Computed values

r²SCAN run on tetragonal Pd-Ag-Al compound PdAgAl4 (P4/mmm, tetragonal) finished: unit cell volume (6 atoms) = 106.9 Å³, volume per atom = 17.81 Å³
MACE-MPA-0 (machine-learned potential) run on orthorhombic BaCe2O4 (barium cerium oxide) (Cmcm, orthorhombic) finished: unit cell volume (Z = 4) = 490.8 Å³
r²SCAN run on orthorhombic Pb2LaCu3O7 (lead lanthanum copper oxide) (Pmmm, orthorhombic) finished: unit cell volume (13 atoms) = 171.7 Å³
r²SCAN run on tetragonal Mn-Ga-Al compound MnGaAl (P4/nmm, tetragonal) finished: conventional cell volume (6 atoms) = 89.34 Å³
r²SCAN run on tetragonal YAgHg2F8 (yttrium silver mercury fluoride) (I422, tetragonal) finished: unit-cell volume = 344.4 Å³, number of atoms in the cell = 24, volume per atom = 14.35 Å³
r²SCAN run on orthorhombic Ta-W-Pd compound Ta4W3Pd (Pmmm, orthorhombic) finished: unit cell volume = 133.8 Å³, number of formula units Z = 1
PET-OMat-S+D3(BJ) (machine-learned potential) run on Ga2Te5 (I4/m) finished: volume of the unit cell = 424.1 Å³, number of atoms in the cell = 14, volume per atom = 30.29 Å³
r²SCAN run on Sc2HfN2 (Immm) finished: conventional cell volume (10 atoms) = 139.4 Å³